W2Nb2S7Se [No. 156] by LDA (VWN) → density of states within about 0.4 eV of the Fermi energy 0.378 states/eV per atom